Task: estimate the r2SCAN+rVV10 result for CdZn4Te5 in I-4m2.
Answer: lattice thermal conductivity along the a axis at 300 K from the Boltzmann transport equation with r2SCAN 7.39 W/m-K, b-axis lattice thermal conductivity at 300 K from the Boltzmann transport equation with r2SCAN 7.39 W/m-K, lattice thermal conductivity along the c axis at 300 K (BTE, r2SCAN) 4.61 W/m-K, phonon MFP at 50% of cumulative κ_L at 300 K from the Boltzmann transport equation with r2SCAN 107.2 nm, isotopically pure average lattice thermal conductivity at 300 K (r2SCAN, BTE) 6.61 W/m-K and four-phonon scattering fraction for heat-carrying modes at 300 K from the Boltzmann transport equation with r2SCAN 23.4 %

Task: estimate the r2SCAN meta-GGA result for tetragonal ordered Mg0.5Zn0.5S in P-4m2, No. 115.
Answer: lattice thermal conductivity along the a axis at 300 K from the Boltzmann transport equation with r2SCAN 18.96 W/m-K, b-axis lattice thermal conductivity at 300 K from the Boltzmann transport equation with r2SCAN 18.96 W/m-K, lattice thermal conductivity along the c axis at 300 K (BTE, r2SCAN) 15.10 W/m-K, phonon MFP at 50% of cumulative κ_L at 300 K from the Boltzmann transport equation with r2SCAN 99.4 nm, isotopically pure average lattice thermal conductivity at 300 K (r2SCAN, BTE) 18.61 W/m-K and proportion of the scattering of heat-conducting phonons due to four-phonon processes at 300 K with the r²SCAN meta-GGA 9.3 %